Computed values

Crystal; Symmetry; Theory; Result
NbMn₂S₆; C2/m, monoclinic; r2SCAN+rVV10; elastic constant C46 21.6 GPa
CuSc₃N; Cmcm, orthorhombic; DFT (r2SCAN); "elastic constant C11 204 GPa; elastic constant C12 68.0 GPa; elastic constant C13 66.7 GPa; elastic constant C22 173 GPa; elastic constant C23 70.3 GPa; elastic constant C33 188 GPa"
C₂₀H₂₀Br₄I₂N₄; P-1, triclinic; r2SCAN+rVV10; "elastic constant C24 10.0 GPa; elastic constant C25 3.0 GPa; elastic constant C26 2.8 GPa; elastic constant C34 2.0 GPa; elastic constant C35 -3.8 GPa; elastic constant C36 1.7 GPa"
Au₂BaSbAs; P2₁/m, monoclinic; r2SCAN+rVV10; "elastic constant C11 109 GPa; elastic constant C12 66.3 GPa; elastic constant C13 58.4 GPa; elastic constant C22 111 GPa; elastic constant C23 57.4 GPa; elastic constant C33 114 GPa"
CuPtFe; Imm2, orthorhombic; DFT (r2SCAN); "elastic constant C44 105 GPa; elastic constant C55 46.5 GPa; elastic constant C66 102 GPa"
Ti3SiN2; P63/mmc; DFT (r2SCAN); "elastic constant C11 366 GPa; elastic constant C12 124 GPa; elastic constant C13 150 GPa; elastic constant C33 401 GPa; elastic constant C44 171 GPa"
ZnK₂Br₄; P2₁, monoclinic; r2SCAN+rVV10; "elastic constant C44 7.0 GPa; elastic constant C55 9.3 GPa; elastic constant C66 4.9 GPa; elastic constant C15 -5.8 GPa; elastic constant C25 0.3 GPa; elastic constant C35 4.5 GPa"
ZrK₂F₆; C2/c, monoclinic; DFT (r2SCAN); "elastic constant C11 95.6 GPa; elastic constant C12 27.3 GPa; elastic constant C13 30.4 GPa; elastic constant C22 70.4 GPa; elastic constant C23 31.6 GPa; elastic constant C33 89.8 GPa"
ZrNbFe; Amm2; DFT (r2SCAN); "elastic constant C44 55.8 GPa; elastic constant C55 32.6 GPa; elastic constant C66 43.8 GPa"
NiSi4P4; P1; DFT (r2SCAN); "elastic constant C44 66.0 GPa; elastic constant C55 77.9 GPa; elastic constant C66 79.6 GPa; elastic constant C14 -4.8 GPa; elastic constant C15 14.7 GPa; elastic constant C16 2.9 GPa"
CaSr₅S₆; C2/m, monoclinic; r2SCAN+rVV10; "elastic constant C11 102 GPa; elastic constant C12 27.9 GPa; elastic constant C13 36.6 GPa; elastic constant C22 102 GPa; elastic constant C23 36.5 GPa; elastic constant C33 93.5 GPa"
PtTbSi; Pnma, orthorhombic; DFT (r2SCAN); "elastic constant C11 199 GPa; elastic constant C12 80.1 GPa; elastic constant C13 93.1 GPa; elastic constant C22 252 GPa; elastic constant C23 124 GPa; elastic constant C33 218 GPa"